crystal, symmetry, theory, result
hexagonal RuCuAl2, P63mc, HSE06 hybrid DFT, conventional cell volume 115.2 Å³; number of formula units Z 2
IrN2, Pa-3, r2SCAN meta-GGA, conventional cell volume (Z = 4) 111.7 Å³
orthorhombic La2RhAl, Amm2, r2SCAN meta-GGA, conventional cell volume 209.4 Å³; number of formula units Z 2
monoclinic KAgCl2, P21/c, r2SCAN+rVV10, conventional cell volume (16 atoms) 409.1 Å³
orthorhombic Hf3Ti2In, Cmmm, r2SCAN+D3(BJ), conventional cell volume 240.3 Å³; number of formula units Z 2
tetragonal Sc2FeCuCo4C2, I4/mmm, vdW-DF3-opt1, conventional cell volume 218.4 Å³; number of formula units Z 2; volume per atom 10.92 Å³
orthorhombic BaHfSe3, Amm2, DFT (PBEsol), conventional cell volume (10 atoms) 276.0 Å³
B19 TiAu, Pmma, EAM (force field), conventional cell volume 71.68 Å³; number of atoms in the cell 4
LiIrIn2, Fm-3m, PET-MAD-S 1.6 (machine-learned potential), conventional cell volume 271.6 Å³; number of atoms in the cell 16; volume per atom 16.97 Å³
trigonal SrIr2P2, P3221, r2SCAN+rVV10, conventional cell volume (15 atoms) 276.2 Å³
rhombohedral BaHfP2, R-3m, DFT-LDA, conventional cell volume (hexagonal axes) 277.5 Å³; number of formula units Z 3; volume per atom 23.13 Å³
orthorhombic Sr2Pd2Al, Fdd2, r2SCAN meta-GGA, conventional cell volume (40 atoms) 989.0 Å³
LaFeNiAs2, I-4m2, r2SCAN meta-GGA, conventional cell volume (10 atoms) 182.0 Å³; volume per atom 18.20 Å³
triclinic Pt4PdCo7, P-1, DFT (PBEsol), conventional cell volume 149.8 Å³; number of formula units Z 1; volume per atom 12.49 Å³
monoclinic MoNi2, C2/c, DFT (PBEsol), conventional cell volume 143.0 Å³; number of formula units Z 4; volume per atom 11.92 Å³
MgFe2O4, Imma, DFT (PBEsol), conventional cell volume 283.6 Å³; number of atoms in the cell 28